crystal & symmetry & theory & result \\
\hline
Cs2TeF6 & P63mc & r2SCAN with spin–orbit coupling & spin splitting ΔEVB 0.00 meV; conduction band spin-splitting energy 4 meV; spin-splitting coefficient α for conduction electrons 0.10 eV Å \\
C8H14CaN4O8S2 & P-1 & r2SCAN with spin–orbit coupling & spin splitting ΔEVB 0.00 meV; k-linear spin-splitting coefficient of the valence band 0.00 eV Å; conduction band spin-splitting energy 0.00 meV; spin-splitting coefficient α for conduction electrons 0.00 eV Å \\
Ca2GeO4 & Fddd & r2SCAN with spin–orbit coupling & spin splitting ΔEVB 0.00 meV; k-linear spin-splitting coefficient of the valence band 0.00 eV Å; conduction band spin-splitting energy 0.00 meV; spin-splitting coefficient α for conduction electrons 0.00 eV Å \\
HgSnCl2 & R-3m & r2SCAN with spin–orbit coupling & spin splitting ΔEVB 0.00 meV; k-linear spin-splitting coefficient of the valence band 0.00 eV Å; conduction band spin-splitting energy 0.00 meV; spin-splitting coefficient α for conduction electrons 0.00 eV Å \\
RhGeS3 & C2/m & r2SCAN with spin–orbit coupling & spin splitting ΔEVB 0.00 meV; k-linear spin-splitting coefficient of the valence band 0.00 eV Å; conduction band spin-splitting energy 0.00 meV; spin-splitting coefficient α for conduction electrons 0.00 eV Å \\
Na2ScInSi4O12 & C2 & r2SCAN with spin–orbit coupling & spin splitting ΔEVB 8 meV; conduction band spin-splitting energy 0.00 meV \\
MoO2 & R3m & r2SCAN with spin–orbit coupling & spin splitting ΔEVB 0.00 meV; conduction band spin-splitting energy 5 meV \\
NaSbP2S6 & P21 & r2SCAN with spin–orbit coupling & spin splitting ΔEVB 11 meV; k-linear spin-splitting coefficient of the valence band 0.10 eV Å; conduction band spin-splitting energy 150 meV; spin-splitting coefficient α for conduction electrons 0.68 eV Å \\